Calculated properties

compound & space group & case & theory & remark & result \\
\hline
triclinic C$_{20}$H$_{13}$ClS & P-1 & - & r²SCAN+rVV10 & - & average Bader volume of C 10.9 Å3; average Bader volume of H 6.5 Å3; average Bader volume of S 23.3 Å3; average Bader volume of Cl 30.5 Å3 \\
tetragonal GaIr$_2$Mg$_2$ & P4/mbm & - & r²SCAN & - & elastic stiffness C11 245 GPa; elastic stiffness C12 178 GPa; elastic stiffness C13 55.3 GPa; elastic stiffness C33 186 GPa; elastic stiffness C44 46.8 GPa; elastic stiffness C66 89.7 GPa \\
rhombohedral CoRu$_3$Sc$_2$ & R-3m & uniaxial ε_[0001] = +2%, ε$_⊥$ = 0 & PBEsol & - & magnetic moment 0.07 μ_B/atom \\
rhombohedral Br$_2$KLi$_4$N & R-3m & - & PBEsol & - & ΔH$_f$ -1.04 eV/atom \\
tetragonal La$_4$O$_4$PbSn$_3$ & I4mm & - & rev-vdW-DF2 & - & calculated band gap 0.00 eV \\
SiTe & Cmc21 & sheet, 2 layers & r²SCAN+D3(BJ) & - & cleavage energy 0.31 J m⁻² \\
VNi4Pt4 & I4/mmm & - & r²SCAN & - & maximum local magnetic moment 0.63 μB; volume magnetization μ$_{0M}$ 0.25 T; magnitude of the spin polarization at the Fermi level 54 % \\
beta-Si3N4 & P63/m & B on Si's site next to Si on N's site & r²SCAN & B_Si–Si_N(-2) can rearrange into a lower defect; B_Si–Si_N can rearrange into a lower defect & metastable charge-state transition level (-/2-) referenced to the VBM 3.06 eV \\
tetragonal SrTiO3 & I4/mcm & interstitial H & DD-RSH-CAM & By its imaginary polar vibration the perfect crystal would distort at 0 K, and these numbers are for the undistorted form & charge-state transition level (+/0) referenced to the VBM 4.31 eV; charge-state transition level (+/0) under the CBM 0.00 eV \\
tetragonal Mo$_3$Ta$_2$ & I4/mmm & - & PBEsol & - & mean density of states in a window of roughly ±0.2 eV centred on E$_F$ 0.534 states/eV per atom; G$_{Hill}$ 107.4 GPa; Hill-averaged Young's modulus 282.5 GPa; elastic modulus C$_{11}$ 452.0 GPa; elastic modulus C$_{12}$ 153.5 GPa; elastic modulus C$_{13}$ 159.5 GPa \\
monoclinic CFSr & C2/m & hydrogen at an interstitial site & HSE06 & - & charge-state transition level (+/-) referenced to the VBM 3.39 eV; charge-state transition level (+/-) under the CBM 1.62 eV \\
monoclinic Sc$_3$Te & P2$_1$/m & - & r²SCAN & - & V$_{zz}$(Te) -13.5 ×10²¹ V/m²; EFG asymmetry parameter η at the Te site 0.48 \\
diamond-cubic C & - & interstitial cobalt (Co$_{\mathrm{i}}$) diffusion, neutral, unpaired electrons: 1 & CCSD(T) embedded in RPA+ & - & migration energy barrier for 3D percolation 0.41 eV \\
triclinic Cr$_4$GeO$_{18}$Ti$_5$ & P1 & - & r²SCANh & - & volume per atom 10.1 Å3/atom \\
CuIn2S4 & I-4 & at 300 K & r²SCAN & - & phonon frequency at 50% of cumulative κ$_{lat}$ (grain size 100 nm) 42 cm^-1; phonon frequency at 90% of cumulative κ$_{lat}$ (grain size 100 nm) 75 cm^-1 \\
trigonal Cu$_2$IrTe$_6$ & P-31m & - & r²SCAN-L & - & mean density of states in a window of roughly ±0.2 eV centred on E$_F$ 0.607 states/eV per atom \\
cubic AuBiCa & - & CB electrons & HSE06+SOC & - & peak τ-scaled power factor σS²/τ at room temperature 9.8 ×10¹⁰ W/(m K² s); peak τ-scaled power factor σS²/τ at 600 K 29 ×10¹⁰ W/(m K² s); peak τ-scaled power factor σS²/τ at 900 K 52 ×10¹⁰ W/(m K² s) \\
monoclinic Cl$_4$RbTi & C2/c & - & r²SCAN+U+rVV10 & - & magnetic moment 0.17 μ_B/atom \\
La4Hf3O12 & P-1 & - & r²SCAN & - & modulus of rigidity (G) 63.0 GPa; modulus of elasticity in tension 167 GPa; Poisson's ratio σ 0.32; ρ$_{calc}$ 7.66 g/cm³; modulus of hydrostatic compression 154 GPa; universal anisotropy 0.21 \\
Mg2Ag7Sn2 & C2/m & - & r²SCAN & - & partial DOS of Ag 4d states at E$_F$ per eV and Ag atom 0.040; partial DOS of Sn 5s states at E$_F$ per eV and Sn atom 0.055; partial DOS of Sn 5p states at E$_F$ per eV and Sn atom 0.53 \\
crystalline Ta$_3$Ni/a-Al$_2$O$_3$ interface, with 4.5 O/nm² at the interface & - & - & r²SCAN with HSE06 band edges & a learned potential made the glass; doubtful & barrier height Φ$_{Bp}$ 4.136 eV \\
orthorhombic CoPSc (1 0 1) & Pnma & top layer ScP, then Sc & r²SCAN & - & atom-projected moment m of the Co atoms closest to the surface 0.71 μB \\
hexagonal Al$_2$ILa$_2$ (10-11) & P6$_3$/mmc & top layer La, then Al & r²SCAN+rVV10 & - & surface relaxation Δz of the outer La atoms (relative to the slab center, outward positive) -0.18 Å \\
hexagonal Pt$_5$Sc & P-62m & - & r²SCAN & - & reflectivity at 450 nm 53 %; reflectivity at 550 nm 58 %; reflectivity at 633 nm 65 %; reflectivity at 650 nm 66 % \\
monoclinic SrBi$_2$O$_4$(100) grown on orthorhombic Ta$_3$N$_5$(001) & - & - & r²SCAN+rVV10 & - & ideal work of separation 1.15 J m⁻²; minimum atom–atom distance between film and substrate 1.97 Å; interfacial dipole energy -2.09 eV \\
ZnGa2GeN4 & I-42m & Al on Ge's site, in equilibrium with the phases into which the crystal would decompose & r²SCAN with HSE06 band edges & further charges may be stable & formation energy with the Fermi level at midgap 1.10 eV \\
tetragonal Ag$_3$Cu$_5$ & P4/mmm & - & r²SCAN & - & (ρλ)_max (worst transport axis) 9.00 ×10⁻¹⁶ Ω m² \\
rhombohedral Hf$_2$N$_3$Y$_2$ & R-3m & - & r²SCAN & - & ρ$_{calc}$ 9.14 g/cm³; decomposition energy (negative if stable) 123 meV atom⁻¹; cohesive energy E$_c$ 6.64 eV/atom; density of states at the Fermi level 0.49 per eV per atom \\
cubic GeMn$_2$Rh & F-43m & - & r²SCAN & - & 4p-projected electron count per Ge site in the occupied bands 3.3; occupied Ge 4p band center relative to the Fermi level -4.30 eV \\
orthorhombic S$_6$Sc$_4$Y & Cmcm & - & r²SCAN & - & Re(ε) at 633 nm -1.1; ε$_2$ at 633 nm 2.7 \\
tetragonal AlFe$_2$GaMn$_2$Ni$_2$ & P-4m2 & - & r²SCAN & - & elastic stiffness C11 291 GPa; elastic stiffness C12 39.9 GPa; elastic stiffness C13 127 GPa; elastic stiffness C33 203 GPa; elastic stiffness C44 126 GPa; elastic stiffness C66 46.0 GPa \\
4H-BaO$_3$Ru & - & - & r²SCAN & - & ρ$_{calc}$ 6.97 g/cm³ \\